Simulation summary

alpha-Sr2Cu(BO3)2; DFT-r2SCAN; percent change in lattice parameter a per 1% change in volume 0.67; percentage b-axis strain at 1% volumetric strain -0.01; percent change in lattice parameter c per 1% change in volume 0.56
SrTa4O11 [P6322]; DFT-r2SCAN; percent change in lattice parameter a per 1% change in volume 0.38; percent change in lattice parameter c per 1% change in volume 0.24
LaGaBi2 [P6/mmm]; r²SCAN+rVV10; percent change in lattice parameter a per 1% change in volume 0.35; percent change in lattice parameter c per 1% change in volume 0.29
Ca2Cu2Ga [Immm]; DFT-r2SCAN; percent change in lattice parameter a per 1% change in volume 0.22; percentage b-axis strain at 1% volumetric strain 0.32; percent change in lattice parameter c per 1% change in volume 0.46
Mg3Ta2O8 [C2/c]; DFT-r2SCAN; percent change in lattice parameter a per 1% change in volume 0.12; percentage b-axis strain at 1% volumetric strain 0.43; percent change in lattice parameter c per 1% change in volume 0.37
Ni4Pt [I4/m]; DFT-r2SCAN (remark: In frozen waves, with the same functional and other k-points, the mode nearest to the one at 147 cm⁻¹ lies at 158, so that frequency is doubtful); percent change in lattice parameter a per 1% change in volume 0.33; percent change in lattice parameter c per 1% change in volume 0.33
YCu2O4 [C2/c]; DFT-r2SCAN; percent change in lattice parameter a per 1% change in volume 0.41; percentage b-axis strain at 1% volumetric strain 0.18; percent change in lattice parameter c per 1% change in volume 0.37
Ti4N3 [Cmmm]; DFT-r2SCAN; percent change in lattice parameter a per 1% change in volume 0.38; percentage b-axis strain at 1% volumetric strain 0.29; percent change in lattice parameter c per 1% change in volume 0.34
Be2SnGeAs4 [I-4]; DFT-r2SCAN; percent change in lattice parameter a per 1% change in volume 0.34; percent change in lattice parameter c per 1% change in volume 0.33
rhombohedral Bi2Se3 [R-3m]; r²SCAN+rVV10; percent change in lattice parameter a per 1% change in volume 0.16; percent change in lattice parameter c per 1% change in volume 0.68
SrVO2(PO4) [P21/c]; DFT-r2SCAN; percent change in lattice parameter a per 1% change in volume 0.67; percentage b-axis strain at 1% volumetric strain 0.17; percent change in lattice parameter c per 1% change in volume 0.16
W2N [P63/mmc]; DFT-r2SCAN; percent change in lattice parameter a per 1% change in volume 0.35; percent change in lattice parameter c per 1% change in volume 0.31